According to r2SCAN+rVV10, C10H14N2O3 (P-1, #2) has an electron density-of-states effective mass of 10 m₀, an effective density of states in the conduction band at room temperature of 8e+20 cm⁻³, a splitting between the lowest and second-lowest conduction bands of 0.06 eV, a hole effective mass of 5.4 m₀, a m*_DOS,h of 4.9 m₀ and an effective valence band density of states (300 K) of 2.7e+20 cm⁻³.
According to r²SCAN, NaInCr2O8·2H2O (C2/m, #12) has an electron density-of-states effective mass of 7.4 m₀, an effective density of states in the conduction band at room temperature of 5.1e+20 cm⁻³, a splitting between the lowest and second-lowest conduction bands of 0.08 eV, a hole effective mass of 3.2 m₀, a m*_DOS,h of 4.2 m₀ and an effective valence band density of states (300 K) of 2.2e+20 cm⁻³.